Hf2TiSnO8 (P2) by DFT-r2SCAN => cell volume V 139.3 Å³, number of formula units Z 1
molybdenum diarsenide (C2/m) by DFT-PBEsol => cell volume V 199.1 Å³, number of atoms in the cell 12
Mo3WO12 (P4) by DFT-HSE06 => cell volume V 221.8 Å³, number of atoms in the cell 16
Mn5Al2 (R-3m) by SevenNet-0 (machine-learned potential) => cell volume V (hexagonal axes, 21 atoms) 249.3 Å³, volume per atom 11.87 Å³